DFT results

Within r²SCAN+rVV10, orthorhombic SbOF3 in Imma is found to have a mean Bader charge (Sb) of 3.21 e, a mean Bader charge (O) of -1.12 e and a mean Bader charge (F) of -0.69 e. Within PET-MAD-S 1.6 (machine-learned potential), the (100) surface plane of tetragonal Ga3RhSr in I4mm (13.0 Å thin film) is found to have a surface energy of 0.94 J/m². trigonal Mg2Cd4Se5Te in P3m1 (at 0.5 GPa) was studied in r2SCAN (remark: without LO-TO splitting), where its highest zone-center phonon equals 299 cm⁻¹. Within r2SCAN, L12 Fe3Ni in Pm-3m is found to have a density of 8.06 g/cm³.